Calculated properties

Within HSE06 hybrid DFT, ZnV3O7 (Pnma) is found to have a theoretical smallest direct gap of 3.39 eV.
La3Ni2Sn3 (Cmcm) was studied in r2SCAN meta-GGA, where its unscreened Drude plasma energy equals 2.28 eV, its smallest principal Drude plasma energy ħω_p equals 1.91 eV, its lowest plasmon excitation energy equals 12.83 eV, its fraction of incident sunlight absorbed by an opaque specimen equals 50 %, its VLT (10 nm film) equals 26 % and its spectral width of the indefinite-permittivity range equals 0.00 eV.
Within r2SCAN meta-GGA, Ti2FeCoIr2In2 (P-4m2, tetragonal) is found to have an electric field gradient Vzz at Ti of -0.49 ×10²¹ V/m², a quadrupole asymmetry parameter for titanium of 0.91, a magnitude of e²qQ/h at the Ti site of 2.92 MHz, a frequency of the uppermost Ti NQR line of 0.570 MHz and a quadrupole asymmetry parameter for iron of 0.48.
ZnAlON (Pca21, orthorhombic) (absolute temperature 600 K) was studied in r2SCAN meta-GGA, where its lattice thermal conductivity κL equals 12 W/(m·K), its monoisotopic lattice thermal conductivity equals 13 W/(m·K), its κ_lat (grain size 100 nm) equals 6.2 W/(m·K), its lattice contribution to the thermal diffusivity equals 3.6 mm²/s, its volumetric specific heat at constant volume equals 3.39 MJ/(m³ K) and its specific-heat-weighted anharmonic phonon linewidth in percent of frequency equals 1.8.
Y2ScAuO (P4/mmm) was studied in r2SCAN meta-GGA, where its DOS at EF with SOC equals 0.84 per eV per atom.
Within r2SCAN meta-GGA, La3Pd12Sn (P4/mmm) is found to have a heat of formation of -0.7 eV per atom.
Mg4Ni7Ge6 (Im-3m) was studied in r2SCAN meta-GGA, where its B0 equals 121 GPa.
Ba4Cu3Al (Pmm2, orthorhombic) was studied in r2SCAN meta-GGA, where its spectral width of the indefinite-permittivity range equals 0.00 eV and its average interband ε₂ between 800 and 2500 nm equals 23.
Within HSE06 hybrid DFT, CsCu2Br3(010) (Cmcm, orthorhombic) (top layer Cs, then Br, from the bulk band edges) is found to have a surface electron affinity χ of 2.3 eV.
InGaAlBAs4 (I-4, tetragonal) was studied in PET-OMAD-S (machine-learned potential), where its volume equals 21 Å³/atom.
Ag2Ga5Al4 (C2/m) was studied in r2SCAN meta-GGA, where its plasma energy ħω_p equals 7.52 eV, its root mean square (RMS) electron velocity on the Fermi surface equals 10.7 ×10⁵ m/s, its ρ0λ product equals 9.93 ×10⁻¹⁶ Ω m², its lowest plasma frequency ωp equals 6.17 eV, its maximum plasma frequency equals 8.14 eV and its resistivity–mean free path product along the best axis equals 8.50 ×10⁻¹⁶ Ω m².
Within r2SCAN meta-GGA, HfPdZnAl (F-43m, cubic) is found to have a real part of the dielectric constant at a wavelength of 633 nm of -3.2 and an Im(ε) at 633 nm of 15.